{"formula": "triclinic Ga2ZnTeS3", "sg": "P1", "xc": "DFT-r2SCAN", "highest LO frequency of the IR-active modes [1/cm]": 376}
{"formula": "rhombohedral SbSiSe3", "sg": "R-3", "xc": "r2SCAN and r2SCAN+rVV10", "highest LO frequency of the IR-active modes [1/cm]": 421}
{"formula": "monoclinic HfNF", "sg": "P2_1/c", "xc": "DFT-r2SCAN", "highest LO frequency of the IR-active modes [1/cm]": 854}
{"formula": "BaSrAg2Se2F2", "sg": "P4mm", "xc": "DFT-r2SCAN", "highest LO frequency of the IR-active modes [1/cm]": 351}
{"formula": "monoclinic HfAs2O7", "sg": "C2/c", "xc": "DFT-r2SCAN", "highest LO frequency of the IR-active modes [1/cm]": 1011}
{"formula": "orthorhombic K2PbCuN6O12", "sg": "Fmmm", "xc": "r2SCAN and HSE06", "highest LO frequency of the IR-active modes [1/cm]": 1396}
{"formula": "Sr2DyMoO6", "sg": "P21/c", "xc": "r2SCAN+U and HSE06", "highest LO frequency of the IR-active modes [1/cm]": 730}
{"formula": "orthorhombic PdSrBaF6", "sg": "Aea2", "xc": "DFT-r2SCAN", "highest LO frequency of the IR-active modes [1/cm]": 566}
{"formula": "Ba3WO6", "sg": "C2/m", "xc": "DFT-r2SCAN", "highest LO frequency of the IR-active modes [1/cm]": 674}
{"formula": "KV(SO4)2", "sg": "R-3", "xc": "r2SCAN+U and HSE06", "highest LO frequency of the IR-active modes [1/cm]": 1289}
{"formula": "tetragonal PdFeHf2Sb2", "sg": "I-42d", "xc": "DFT-r2SCAN", "highest LO frequency of the IR-active modes [1/cm]": 291}
{"formula": "cubic TaTl3S4", "sg": "I-43m", "xc": "r2SCAN and r2SCAN+rVV10", "highest LO frequency of the IR-active modes [1/cm]": 419}
{"formula": "orthorhombic IrAgF7", "sg": "Pnma", "xc": "PBEsol+U", "highest LO frequency of the IR-active modes [1/cm]": 707}
{"formula": "monoclinic Sr2GeS8O28", "sg": "P2_1/c", "xc": "DFT-r2SCAN", "highest LO frequency of the IR-active modes [1/cm]": 1439}
{"formula": "trigonal SnSrTeO6", "sg": "P312", "xc": "DFT-r2SCAN", "highest LO frequency of the IR-active modes [1/cm]": 708}
{"formula": "K2PdCl4", "sg": "P4/mmm", "xc": "r2SCAN and r2SCAN+rVV10", "highest LO frequency of the IR-active modes [1/cm]": 338}
{"formula": "rhombohedral WScN3", "sg": "R3c", "xc": "DFT-r2SCAN", "highest LO frequency of the IR-active modes [1/cm]": 866}
{"formula": "tetragonal CuBa2Si2O7", "sg": "P-42_1m", "xc": "r2SCAN and HSE06", "highest LO frequency of the IR-active modes [1/cm]": 1046}
{"formula": "tetragonal Ti2Y2O5S2", "sg": "I4/mmm", "xc": "DFT-r2SCAN", "highest LO frequency of the IR-active modes [1/cm]": 1027}
{"formula": "tetragonal WZn3N4", "sg": "I-42m", "xc": "DFT-r2SCAN", "highest LO frequency of the IR-active modes [1/cm]": 824}
{"formula": "Ba2VN3", "sg": "Cmce", "xc": "DFT-r2SCAN", "highest LO frequency of the IR-active modes [1/cm]": 913}
{"formula": "LuY15O24", "sg": "C2", "xc": "DFT-r2SCAN", "highest LO frequency of the IR-active modes [1/cm]": 621}
{"formula": "MgAl2Se2S2", "sg": "R-3m", "xc": "r2SCAN and r2SCAN+rVV10", "highest LO frequency of the IR-active modes [1/cm]": 581}
{"formula": "monoclinic Sc4Y3LaO12", "sg": "Pm", "xc": "DFT-r2SCAN", "highest LO frequency of the IR-active modes [1/cm]": 695}